According to r²SCAN, CaCdZn2Se4 (space group #25) has a cell volume V of 215.9 Å³ and a number of formula units Z of 1.

At the r2SCAN+rVV10 level, GaNbMoO7 (space group R3) shows a volume of the unit cell (hexagonal axes) of 543.0 Å³, a number of atoms in the cell of 30 and a volume per atom of 18.10 Å³.

At the r²SCAN level, PaZrCo2 (space group #38) shows a unit-cell volume of 137.0 Å³, a number of atoms in the cell of 8 and a volume per atom of 17.12 Å³.

According to HSE06, SrCdOTe (space group #186) has a unit-cell volume of 208.0 Å³ and a number of formula units Z of 2.

According to HISS+SOC, BaCaAg2P2 (space group #164) has a cell volume of 140.0 Å³, a number of atoms in the cell of 6 and a volume per atom of 23.33 Å³.

According to r2SCAN+D3(BJ), TiPtS4 (space group #10) has a unit cell volume of 114.6 Å³ and a number of atoms in the cell of 6.

At the revPBE+D3 level, rhombohedral Bi (space group R-3m) shows a unit cell volume (hexagonal axes) of 202.9 Å³ and a number of atoms in the cell of 6.

According to PET-MAD-S 1.6 (machine-learned potential), LaNbSe4 (space group #115) has a cell volume V (Z = 1) of 155.8 Å³ and a volume per atom of 25.96 Å³.

According to r²SCAN, RbZn2P3 (space group #44) has a volume of the conventional unit cell of 275.8 Å³, a number of formula units Z of 2 and a volume per atom of 22.98 Å³.

At the PET-OMAD-S (machine-learned potential) level, CaAg4ZnGa2 (space group #166) shows a volume of the conventional unit cell (hexagonal axes) of 440.0 Å³ and a number of formula units Z of 3.

At the LDA level, NbIr3 (space group Pm-3m) shows a unit cell volume of 57.99 Å³ and a number of formula units Z of 1.

At the PBEsol level, Mg6ZnO7 (space group R-3m) shows a conventional cell volume (hexagonal axes) of 394.4 Å³ and a number of atoms in the cell of 42.

According to rVV10, AgSb2Cl12 (space group #2) has a conventional cell volume of 389.7 Å³ and a number of formula units Z of 1.

According to mBEEF, CdCu (space group #123) has a unit cell volume of 31.76 Å³, a number of formula units Z of 1 and a volume per atom of 15.88 Å³.

At the rev-vdW-DF2 level, rutile ferrous fluoride (space group #136) shows a conventional cell volume (6 atoms) of 72.96 Å³.

At the r²SCAN level, TiGeO4 (space group #14) shows a volume of the unit cell (12 atoms) of 118.3 Å³ and a volume per atom of 9.860 Å³.

According to HISS, CGeSi6 (space group Cm) has a conventional cell volume of 276.4 Å³ and a number of formula units Z of 2.

According to r2SCAN+rVV10, KCdAsBr6 (space group #149) has a volume of the conventional unit cell (9 atoms) of 294.9 Å³.

According to LAK, PbCuAsS3 (space group Pmn21) has a unit cell volume (Z = 4) of 599.0 Å³.

According to PET-OMAD-S+D3(BJ) (machine-learned potential), beta-tin(IV) nitride has a cell volume V (14 atoms) of 228.2 Å³.

At the r²SCAN level, Sc6OsRu3Au2 (space group #107) shows a conventional cell volume of 413.5 Å³, a number of formula units Z of 2 and a volume per atom of 17.23 Å³.

At the BLYP level, BeHg3S4 (space group P-43m) shows a unit cell volume of 196.7 Å³ and a number of atoms in the cell of 8.

At the MACE-MPA-0 (machine-learned potential) level, Ba3Ti2SnO9 (space group Cm) shows a unit cell volume of 408.3 Å³ and a number of formula units Z of 2.

At the r²SCAN level, CsSc9Se12 (space group #157) shows a cell volume of 592.9 Å³, a number of atoms in the cell of 22 and a volume per atom of 26.95 Å³.